According to PET-OMat-S (machine-learned potential), Cs2InCl5 [P4/mmm] has an E_f of -1.80 eV per atom.

At the HSE level, orthorhombic CuBaO2 [No. 65] shows an E_f of -1.49 eV per atom.

At the GGA-PBEsol level, cubic Al3Co4Si [No. 229] shows an E_f of -0.63 eV per atom.

At the r²SCAN level, orthorhombic SrSi4O9 [No. 46] shows an E_f of -3.07 eV per atom.

At the DFT-LDA level, cubic SnV3N [No. 221] shows an E_f of -0.71 eV per atom.

According to r²SCAN, tetragonal Al8Zn [No. 139] has an E_f of 0.02 eV per atom.

According to r²SCAN, VAl [R-3m] has an E_f of -0.10 eV per atom.

At the r²SCAN level, monoclinic Al7PtF24 [No. 12] shows an E_f of -3.50 eV per atom.

According to r²SCAN+rVV10, orthorhombic Tb4SiBr6 [No. 55] has an E_f of -1.82 eV per atom.

According to r²SCAN, monoclinic Nb2Ti5 [No. 15] has an E_f of 0.08 eV per atom.

At the r²SCAN level, rhombohedral HfSb [No. 160] shows an E_f of -0.48 eV per atom.

At the r²SCAN+rVV10 level, monoclinic Sn4S6TeSe [No. 8] shows an E_f of -0.49 eV per atom.

As measured, PdS (P42/m) has a formation enthalpy of -75 kJ/mol, or -0.389 eV/atom. At the WC level, tetragonal PdS (remark: doubtful: it includes the strain energy of another functional's geometry) shows an E_f of -0.43 eV per atom.

At the WC level, trigonal Ag3Ca2 [No. 164] shows an E_f of -0.13 eV per atom.

At the r²SCAN+rVV10 level, tetragonal CuCdCa [No. 129] (remark: doubtful: it includes the strain energy of another functional's geometry) shows an E_f of -0.12 eV per atom.

At the r²SCAN0 level, hexagonal Sc3In [P63/mmc] shows an E_f of -0.41 eV per atom.